Computed values

gadolinium copper oxide (Gd$_2$CuO$_4$) (I4/mmm) | PBEsol | conventional cell volume 174.9 Å³ | number of atoms in the cell 14 | volume per atom 12.50 Å³